Task: estimate the DFT-r2SCAN result for rhombohedral Ca₂Pt₃As (R3̄m, No. 166).
Answer: mean atoms-in-molecules (AIM) basin volume for Ca 12.8 Å³, mean atoms-in-molecules (AIM) basin volume for Pt 22.5 Å³ and mean atoms-in-molecules (AIM) basin volume for As 18.4 Å³

Q: What does DFT-r2SCAN give for Ir4Ag2B3 (Amm2)?
A: The mean atoms-in-molecules (AIM) basin volume for Ir is 15.6 Å³, the mean atoms-in-molecules (AIM) basin volume for Ag is 16.0 Å³ and the mean atoms-in-molecules (AIM) basin volume for B is 6.1 Å³.

Q: What does DFT-r2SCAN give for FeNiPt2 (P4/mmm)?
A: The mean atoms-in-molecules (AIM) basin volume for Fe is 9.6 Å³, the mean atoms-in-molecules (AIM) basin volume for Ni is 10.4 Å³ and the mean atoms-in-molecules (AIM) basin volume for Pt is 17.1 Å³.

Q: What does r2SCAN+rVV10 give for monoclinic As₄O₅Cl₂ (P2₁/c, No. 14)?
A: The mean atoms-in-molecules (AIM) basin volume for As is 16.9 Å³, the mean atoms-in-molecules (AIM) basin volume for O is 14.5 Å³ and the mean atoms-in-molecules (AIM) basin volume for Cl is 30.2 Å³.

Q: What does DFT-r2SCAN give for tetragonal Ca₃Pd₅Zn₂ (P4/mbm, No. 127)?
A: The mean atoms-in-molecules (AIM) basin volume for Ca is 13.5 Å³, the mean atoms-in-molecules (AIM) basin volume for Pd is 24.4 Å³ and the mean atoms-in-molecules (AIM) basin volume for Zn is 13.5 Å³.

Q: What does DFT-r2SCAN give for ferroelectric RDP (rubidium dihydrogen phosphate)?
A: The mean atoms-in-molecules (AIM) basin volume for Rb is 27.0 Å³, the mean atoms-in-molecules (AIM) basin volume for H is 1.2 Å³, the mean atoms-in-molecules (AIM) basin volume for P is 2.9 Å³ and the mean atoms-in-molecules (AIM) basin volume for O is 18.0 Å³.

Task: estimate the DFT-r2SCAN result for cubic Th₃Co₃Sb₄ (I4̄3d, No. 220).
Answer: mean atoms-in-molecules (AIM) basin volume for Th 22.5 Å³, mean atoms-in-molecules (AIM) basin volume for Co 15.5 Å³ and mean atoms-in-molecules (AIM) basin volume for Sb 27.4 Å³

Q: What does DFT-r2SCAN give for tetragonal Sr₂AuIn₇ (P4̄m2, No. 115)?
A: The mean atoms-in-molecules (AIM) basin volume for Sr is 22.1 Å³, the mean atoms-in-molecules (AIM) basin volume for Au is 30.5 Å³ and the mean atoms-in-molecules (AIM) basin volume for In is 29.0 Å³.